Computed values

crystal, space group, theory, μ₀M (noncollinearity allowed) [T], stabilization energy of the lowest collinear or noncollinear state relative to the ferromagnet [meV per magnetic atom]
Sc₂FeMnO₆, No. 157, r2SCAN meta-GGA, 0.00, 159